With r2SCAN+rVV10, we obtain for C11H11NO3 in P-1, No. 2 a hole effective mass m_h* at 4° from [001] of 4.8 m0 and a hole mass along an axis tilted 15° from [1−10] of 47 m0.

Calculations on Ba3RuO6 in P21/c, No. 14 with r2SCAN meta-GGA yield a m_h* along b of 4.5 m0 and an effective mass of holes in the c direction of 8.4 m0.

With r2SCAN meta-GGA, we obtain for double perovskite Sr2NdBiO6 a m_h* along b of 3.5 m0, an effective mass of holes at 8° to the ab-plane normal of 3.6 m0 and a hole eff. mass (8° from a) of 4.8 m0.

With r2SCAN+U+rVV10, we obtain for RbCoBr4 in I41/amd, No. 141 a hole effective mass in the ab plane of 11 m0 and an effective mass of holes in the c direction of 2.6 m0.

Calculations on Ru(CO)6(BF4)2 in I4/m, No. 87 with r2SCAN+rVV10 yield a hole effective mass in the ab plane of 14 m0 and an effective mass of holes in the c direction of 12 m0.

Calculations on PtSiP in Pbca with r2SCAN meta-GGA yield an effective mass of holes in the c direction of 0.12 m0, a m*_h,a of 0.39 m0 and a m_h* along b of 0.69 m0.

Calculations on K2CdSiO4 in Pca21 with r2SCAN meta-GGA yield a m_h* along b of 12 m0 and an effective mass of holes in the c direction of 12 m0.

Calculations on 6H-Ba3CoSb2O9 with r2SCAN+U yield a hole effective mass in the ab plane of 5.4 m0.

Calculations on RbSn3As3 in Pnma with r2SCAN+rVV10 yield an effective mass of holes in the c direction of 0.34 m0, a m_h* along b of 0.54 m0 and a m*_h,a of 1.4 m0.

Calculations on NaYMnWO6 in P21, No. 4 with r2SCAN+U yield a hole mass along an axis tilted 3° from [10−1] of 8.8 m0 and a m_h* along b of 9.6 m0.

Calculations on AuRhF6 in C2/m with r2SCAN+rVV10 yield a hole mass along an axis tilted 7° from [10−1] of 2.4 m0, a hole mass along an axis tilted 6° from [101] of 7.7 m0 and a m_h* along b of 32 m0.

Calculations on Ca2Si5N8 in Cc, No. 9 with r2SCAN meta-GGA yield a m_h* along b of 2.9 m0, an effective mass of holes at 7° to the ab-plane normal of 3.6 m0 and a hole eff. mass (7° from a) of 4.7 m0.

With r2SCAN meta-GGA, we obtain for ZnGa2SeS3 in P1, No. 1 a hole effective mass m_h* at 20° from [001] of 0.33 m0, an effective hole mass along a direction tilted 21° from the normal to the b–c plane of 2.4 m0 and a hole mass along an axis tilted 25° from [1−10] of 2.7 m0.

Calculations on NdYI6 in C2 with r2SCAN+rVV10 yield an effective mass of holes at 9° to the ab-plane normal of 0.61 m0, a hole eff. mass (9° from a) of 2.0 m0 and a m_h* along b of 4.5 m0.

With r2SCAN meta-GGA, we obtain for Sr2Ta2O7 in C2/m, No. 12 a hole mass along an axis tilted 9° from [10−1] of 1.6 m0, an effective hole mass m_h parallel to [101] of 2.4 m0 and a m_h* along b of 5.1 m0.

Calculations on AgHgNpCl6 in P312, No. 149 with r2SCAN+rVV10 yield a hole effective mass in the ab plane of 15 m0 and an effective mass of holes in the c direction of 4.8 m0.